Calculated properties

We ran r2SCAN+D3(BJ) on SbSeBr [P21/m] (remark: without LO-TO splitting) and found that its top zone-centre optical mode is 218 cm^-1.
We ran r2SCAN+rVV10 on Ca3TeSe2 [P-3m1] (remark: without LO-TO splitting) and found that its top zone-centre optical mode is 251 cm^-1.
We ran GGA-PBEsol on corundum V2O3 ((11-20) biaxial strain, ε = +2%) (remark: without LO-TO splitting) and found that its top zone-centre optical mode is 603 cm^-1.
When Zr3Nb3N4 [R32] is calculated with HSE (remark: without LO-TO splitting), the top zone-centre optical mode is 616 cm^-1.
We ran SevenNet-0 (machine-learned potential) on CaCuTeF [P4/nmm] ((001) biaxial strain, ε = +1.5%) (remark: without LO-TO splitting) and found that its top zone-centre optical mode is 252 cm^-1.
When TiPdNiAu [I-4m2] is calculated with GGA-PBEsol (remark: without LO-TO splitting), the top zone-centre optical mode is 232 cm^-1.
When Eu2Si5N8 [Pmn2_1] is calculated with r²SCAN (remark: has imaginary modes; without LO-TO splitting), the top zone-centre optical mode is 1143 cm^-1.
When CoW2Cl10 [Cc] is calculated with r2SCAN+U+rVV10 (remark: without LO-TO splitting), the top zone-centre optical mode is 387 cm^-1.
When Mg4Ir3RhPt4Zn4 [P-43m] is calculated with MACE-MPA-0 (machine-learned potential) (remark: without LO-TO splitting), the top zone-centre optical mode is 317 cm^-1.
We ran EAM (force field) on Ag8Al [I4/mmm] (remark: without LO-TO splitting) and found that its top zone-centre optical mode is 215 cm^-1.
When Cu8Al [I4/mmm] is calculated with r²SCAN (remark: without LO-TO splitting), the top zone-centre optical mode is 303 cm^-1.
We ran MACE-MPA-0 (machine-learned potential) on Zn2SSe [P-4m2] (at 4.5 GPa) (remark: without LO-TO splitting) and found that its top zone-centre optical mode is 324 cm^-1.
When CuAu-ordered GaAlAs2 [P-4m2] is calculated with r²SCAN (remark: without LO-TO splitting), the top zone-centre optical mode is 375 cm^-1.
We ran r2SCAN+rVV10 on CuAlP2S6 [R3] (remark: without LO-TO splitting) and found that its top zone-centre optical mode is 575 cm^-1.
We ran PET-OMat-S (machine-learned potential) on ScHfGa6 [P4/mmm] (remark: without LO-TO splitting) and found that its top zone-centre optical mode is 231 cm^-1.
When Sc3GaC [Pm-3m] is calculated with r²SCAN (remark: without LO-TO splitting), the top zone-centre optical mode is 489 cm^-1.
When AuGeAs [P3m1] is calculated with WC (remark: without LO-TO splitting), the top zone-centre optical mode is 161 cm^-1.
When K4Na2AsBi [P-6m2] is calculated with GGA-PBEsol (remark: without LO-TO splitting), the top zone-centre optical mode is 166 cm^-1.
We ran PET-OMat-S (machine-learned potential) on TiZn2Si [P4/mmm] (remark: without LO-TO splitting) and found that its top zone-centre optical mode is 315 cm^-1.
When Ti2Co2Al [Immm] is calculated with HSE (remark: without LO-TO splitting), the top zone-centre optical mode is 399 cm^-1.
When ZrCoNiZn [F-43m] is calculated with GGA-PBEsol (remark: without LO-TO splitting), the top zone-centre optical mode is 233 cm^-1.
We ran GGA-PBEsol on MgYRh2Ga2 [P-3m1] (remark: without LO-TO splitting) and found that its top zone-centre optical mode is 305 cm^-1.
We ran r²SCAN on Hg4ZnSe2Te3 [R3m] ((11-20) biaxial strain, ε = -1%) (remark: without LO-TO splitting) and found that its top zone-centre optical mode is 183 cm^-1.
When TaAl6 [I4/mmm] is calculated with GGA-PBEsol (remark: without LO-TO splitting), the top zone-centre optical mode is 327 cm^-1.